formula & symmetry & functional & result \\
\hline
TaNbCo$_4$ & F$\bar{4}$3m & DFT (r2SCAN) & magnetic ordering (Curie) temperature 710 K; mean-field estimate of the ordering temperature 925 K; Weiss temperature θ$_W$ 925 K; bandwidth of spin-wave excitations 431 meV \\
CoSO$_4$ & F$\bar{4}$3m & r2SCAN+U & valence-band separation E$_{v1}$ − E$_{v2}$ within the VBM spin channel 0.20 eV \\